Formula; Space group; Functional; Result
Rh6ScSb4; #187; r2SCAN; "unscreened plasma energy of free electrons 2.46 eV; least unscreened plasma energy over polarisations 2.38 eV; lowest plasmon 19.57 eV; sunlight absorbed by an opaque piece 49 %; daylight through a 10 nm film 23 %; width of hyperbolic range 0.00 eV"
ordered AlP0.4As0.4Sb0.2; #160; HSE06; calculated smallest direct gap 1.466 eV